Simulation summary

DFT-r2SCAN gives monoclinic BaY$_2$F$_8$ (C2/m, #12) an elastic constant (C46) of -6.2 GPa.